| Crystal | Symmetry | Theory | Remark | Result |
|---|---|---|---|---|
| V7Ir | Im-3m, no. 229 | BEEF-vdW | - | unit cell volume (Z = 2) 215.3 Å³; volume per atom 13.45 Å³ |
| ZrPtBe | Pnma, no. 62 | r²SCAN | - | unit-cell volume (12 atoms) 181.3 Å³; volume per atom 15.11 Å³ |
| CdZn2O3 | I-4m2, no. 119 | PBE+D4 | - | cell volume 161.7 Å³; number of formula units Z 2 |
| La2Cu2O5 | C2/m, no. 12 | GGA-PBEsol | - | unit-cell volume 248.5 Å³; number of atoms in the cell 18 |
| TiCoCuSn | F-43m | MN15 | - | unit cell volume 219.1 Å³; number of formula units Z 4 |
| Mn5HgS4Se2 | P3m1 | r²SCAN | - | unit cell volume 289.7 Å³; number of atoms in the cell 12 |
| MnS | Cmc2_1, no. 36 | r²SCAN | - | unit cell volume (8 atoms) 171.2 Å³ |
| GaAl4P5 | I-4, no. 82 | TM | - | cell volume V 403.7 Å³; number of formula units Z 2 |
| FeAl | Pm-3m, no. 221 | MEAM (force field) | - | cell volume 24.88 Å³; number of atoms in the cell 2 |
| LaTi2Ir2 | I4/mmm, no. 139 | WC | - | unit cell volume (Z = 2) 196.1 Å³; volume per atom 19.61 Å³ |
| Li2ThBr6 | P-31m | optB88-vdW | - | unit cell volume (9 atoms) 265.2 Å³ |
| ordered Hg0.6Zn0.4Se | Cm, no. 8 | PET-MAD-S 1.6 (machine-learned potential) | - | volume of the unit cell (20 atoms) 533.4 Å³ |
| YAgOS | P3m1, no. 156 | GGA-PBEsol | - | cell volume 87.21 Å³; number of formula units Z 1; volume per atom 21.80 Å³ |
| FeCo3 | P2/m | GGA-PBEsol | - | unit cell volume 84.75 Å³; number of atoms in the cell 8; volume per atom 10.59 Å³ |
| SrMgZn2Ge2 | P-3m1, no. 164 | r²SCAN | - | cell volume V (6 atoms) 124.7 Å³ |
| Ti3Ir2NiInAl2 | Amm2, no. 38 | r²SCAN | - | conventional cell volume 275.3 Å³; number of atoms in the cell 18; volume per atom 15.30 Å³ |
| Ti2Zn2In | Cmmm, no. 65 | r²SCAN | - | volume of the conventional unit cell (10 atoms) 165.4 Å³; volume per atom 16.54 Å³ |
| CdHg2Zn2Se5 | I-4m2, no. 119 | GGA-PBEsol | - | conventional cell volume 519.1 Å³; number of formula units Z 2; volume per atom 25.95 Å³ |
| wurtzite MnTe | - | GGA-PBEsol | not the ground state | unit cell volume (Z = 2) 122.5 Å³; volume per atom 30.62 Å³ |
| Ca2Pt4GaGe3 | P-4m2, no. 115 | r²SCAN | - | unit cell volume (10 atoms) 186.3 Å³ |
| CuInMo2O8 | C2/c, no. 15 | r²SCAN | - | volume of the unit cell 547.7 Å³; number of formula units Z 4 |
| Al4BP5 | Cm | SevenNet-0 (machine-learned potential) | - | unit cell volume 376.0 Å³; number of formula units Z 2; volume per atom 18.80 Å³ |
| KBeAs | P6_3/mmc, no. 194 | r²SCAN | - | unit-cell volume (Z = 2) 135.8 Å³; volume per atom 22.64 Å³ |
| Sr5Cd3Sb3F7 | P3, no. 143 | r2SCAN+rVV10 | - | cell volume V (Z = 2) 833.4 Å³; volume per atom 23.15 Å³ |
| InGa2AlSe6 | Cm, no. 8 | PBE+D3 | - | unit cell volume (20 atoms) 478.3 Å³ |
| Sr2Cu2ZrSe5 | C2/m, no. 12 | r²SCAN | - | unit-cell volume 469.4 Å³; number of atoms in the cell 20; volume per atom 23.47 Å³ |
| BeCd2Hg2Te5 | P1 | PET-OMat-S (machine-learned potential) | - | unit cell volume (10 atoms) 332.2 Å³; volume per atom 33.22 Å³ |
| CaPdInPb | Cmc21 | r²SCAN | - | conventional cell volume (Z = 4) 382.4 Å³ |
| KInSe2 | I-42d, no. 122 | GGA-PBE | - | unit cell volume (Z = 4) 547.2 Å³ |
| MgSe | I-4m2, no. 119 | HSE | - | unit cell volume (4 atoms) 105.5 Å³ |
| AuIn | Cmmm, no. 65 | GGA-PBE | - | unit cell volume (Z = 2) 86.89 Å³ |
| Ba8Au3Si43 | R32, no. 155 | r²SCAN | - | volume of the unit cell (hexagonal axes) 3384 Å³; number of atoms in the cell 162 |